Crystal & Symmetry & Theory & Drude plasma frequency [eV] & rms Fermi velocity ⟨v_F²⟩^(1/2) [×10⁵ m/s] & λ × ρ0 [×10⁻¹⁶ Ω m²] & Lowest plasma frequency ωp [eV] & Maximum plasma energy ħω_p [eV] & Electrical resistivity times electron mean free path (ρ·λ) for transport along the best axis [×10⁻¹⁶ Ω m²] \\
\hline
VHSe & P2₁/m & r²SCAN+rVV10 & 0.95 & 2.13 & 126 & 0.42 & 1.26 & 77.9 \\
MgAgIn₁₄ & P4/mmm & r2SCAN meta-GGA & 7.40 & 12.1 & 11.5 & 6.89 & 7.65 & 11.0 \\